{"formula": "Bi2Ca2O7", "sg": "Imma, no. 74", "xc": "r²SCAN + SOC", "remark": "The undoped crystal's own electrons and holes change the coefficient by 10 μV/K or more up to 10¹⁹ per cm³ at 900 K, and the second set's often at heavier doping and lower temperature too. Those values, of which some even have their sign reversed, hang on the gap, and on giving electrons and holes the same relaxation time. r2SCAN usually makes a gap too narrow. HSE06 gives these bands a gap of 1.93 eV", "undoped Seebeck coefficient at 600 K [μV/K]": -721, "undoped Seebeck coefficient at 900 K [μV/K]": -495}
{"formula": "IrRh2Mg6", "sg": "P-3m1, no. 164", "xc": "DFT (r2SCAN)", "elastic modulus c11 [GPa]": 169, "elastic modulus c12 [GPa]": 69.6, "elastic modulus c13 [GPa]": 42.5, "elastic modulus c33 [GPa]": 153, "elastic modulus c44 [GPa]": 42.1, "elastic modulus c14 [GPa]": -15.7}
{"formula": "WNbSr2O5N", "sg": "Pmmm, no. 47", "case": "wavelength: 633, thickness: 10", "xc": "DFT (r2SCAN)", "minimum plasma energy over polarizations [eV]": 2.73, "intermediate-to-maximum principal plasma frequency ratio": 0.90, "transparency bandwidth above the lowest plasmon energy [eV]": 0.78, "R at 633 nm [%]": 80, "Q_LSP (−ε′/ε″) at 633 nm": 4.01, "CIE L*": 67}
{"formula": "OsMnLiO6", "sg": "C2, no. 5", "xc": "DFT (r2SCAN)", "Mn–O nearest-neighbor distance [Å]": 1.87, "Os–O nearest-neighbor distance [Å]": 1.87, "Li–O nearest-neighbor distance [Å]": 2.09}
{"formula": "RhCo2Ni", "sg": "Pmm2", "case": "+0.75% biaxial strain in the (001) plane", "xc": "DFT-PBEsol", "mean in-plane stress (negative in compression) [GPa]": 3.180}
{"formula": "L12 PtPd3", "sg": "Pm-3m", "xc": "hybrid DFT (HSE06)", "volume [A^3/atom]": 14.9}
{"formula": "SrSe4Br6", "sg": "P-1", "xc": "r²SCAN+rVV10", "V_zz(Sr) [×10²¹ V/m²]": -5.88, "Sr quadrupolar asymmetry parameter η_Q": 0.48, "magnitude of e²qQ/h at the Sr site [MHz]": 43.3, "highest Sr NQR frequency [MHz]": 7.09}
{"formula": "CaPt7Bi2P2", "sg": "I4/mmm", "xc": "DFT (r2SCAN)", "V_zz(Ca) [×10²¹ V/m²]": -0.85, "Ca quadrupolar asymmetry parameter η_Q": 0.00, "magnitude of e²qQ/h at the Ca site [MHz]": 0.842, "highest Ca NQR frequency [MHz]": 0.180, "V_zz(Bi) [×10²¹ V/m²]": -23.5, "Bi quadrupolar asymmetry parameter η_Q": 0.00}
{"formula": "film of orthorhombic AlInN2(100) [wurtzite (11-20)] on tetragonal AlInAs2(112) [zincblende (110)]", "xc": "r²SCAN+rVV10", "interfacial work of separation [J m-2]": 1.40, "smallest cross-interface atomic separation [Å]": 1.86, "potential step due to the interface dipole [eV]": -0.50}
{"formula": "ordered In0.3Ga0.7", "sg": "C2/m, no. 12", "xc": "DFT (r2SCAN)", "width of the hyperbolic region [eV]": 0.00, "absorptive part ε_2 of the interband dielectric function averaged from 800 to 2500 nm": 104}
{"formula": "GaHf4Ge", "sg": "I422, no. 97", "xc": "DFT (r2SCAN)", "formation enthalpy [eV/atom]": -0.61}
{"formula": "ZnNi8Si2", "sg": "C2/m, no. 12", "xc": "DFT (r2SCAN)", "worst-axis ρ_0λ [×10⁻¹⁶ Ω m²]": 11.3}
{"formula": "MnHgCs2Cl6", "sg": "I4/mmm, no. 139", "xc": "hybrid DFT (HSE06)", "calculated bandgap energy [eV]": 2.06}
{"formula": "Nb2P4O15", "sg": "P21, no. 4", "xc": "hybrid DFT (HSE06)", "calculated bandgap energy [eV]": 5.34}
{"formula": "corundum (Al2O3)", "case": "As_Al defect, defect formation energy minimized over growth conditions", "xc": "r²SCAN with HSE06 band edges", "ΔE_f(q = +2) with the Fermi energy at the VBM [eV]": -4.27, "ΔE_f(q = +1) with the Fermi energy at the VBM [eV]": -0.45, "ΔE_f(q = 0) with the Fermi energy at the VBM [eV]": 3.07, "ΔE_f(q = -1) with the Fermi energy at the VBM [eV]": 9.24, "ΔE_f(q = -2) with the Fermi energy at the VBM [eV]": 15.88, "ΔE_f(q = -3) with the Fermi energy at the VBM [eV]": 23.75}
{"formula": "C12H10CuN2O6", "sg": "Cc", "xc": "r²SCAN+rVV10", "average spin moment per Cu atom including induced moments [μB]": 1}